First-principles data

Within GGA-PBEsol, La3Si4 (Immm) is found to have a calculated band gap of 0.00 eV.
As measured, MgWO4 (wolframite, P2/c) has a band gap of 4.06 eV (direct, optical absorption). MgWO4 (C2) was studied in HSE, where its calculated minimum direct band gap equals 4.86 eV.
Within r2SCAN+rVV10, Cs2CrCl4 (Cmce) is found to have an atomic volume of 30.9 Å³ per atom.
NbCoSn half-Heusler (-0.75% biaxial strain in the (001) plane) was studied in GGA-PBEsol, where its lowest ω_opt(Γ) (< 0 if imaginary) equals 209.2 1/cm.